Calculated properties

Calculations on W$_{2}$F$_{5}$ [#123] with PBEsol yield a unit-cell volume of 123.4 Å³ and a number of atoms in the cell of 7.
With MACE-MPA-0 (machine-learned potential), we obtain for ZrRuRh2 [P4/mmm] a unit-cell volume (4 atoms) of 62.74 Å³.
Calculations on CdGeSn$_{4}$S$_{3}$Se$_{3}$ [#10] with PBE yield a unit-cell volume (Z = 1) of 306.6 Å³ and a volume per atom of 25.55 Å³.
With LDA, we obtain for NbNiCu$_{2}$ [#99] a unit-cell volume of 49.11 Å³ and a number of atoms in the cell of 4.
Calculations on In$_{3}$Al$_{2}$N$_{4}$As [#160] with r2SCAN yield a unit-cell volume (hexagonal axes, Z = 3) of 469.5 Å³.
With r2SCAN, we obtain for Na$_{3}$WO$_{4}$Cl [#129] a unit-cell volume of 296.1 Å³, a number of formula units Z of 2 and a volume per atom of 16.45 Å³.
Calculations on GaAlN2 [Cm] with PET-MAD-S 1.6 (machine-learned potential) yield a unit-cell volume (16 atoms) of 174.4 Å³.
With r2SCAN, we obtain for Pd$_{5}$ZnS [#123] a unit-cell volume (7 atoms) of 104.3 Å³.